First-principles data

- tetragonal V-Mn-Ni compound VMnNi6 (P4/mmm): r2SCAN+rVV10 ferromagnetic stabilization energy relative to the lowest competing magnetic order 86 meV per magnetic atom
- tetragonal V4OF6 (P4/mmm): r2SCAN+U ferromagnetic stabilization energy relative to the lowest competing magnetic order -188 meV per magnetic atom
- triclinic lithium chromium oxide (Li5Cr3O8) (P1): r2SCAN+U ferromagnetic stabilization energy relative to the lowest competing magnetic order 2 meV per magnetic atom
- tetragonal Sc-Fe-Zn-Ga compound ScFeZnGa4 (P4/mmm): r2SCAN ferromagnetic stabilization energy relative to the lowest competing magnetic order -147 meV per magnetic atom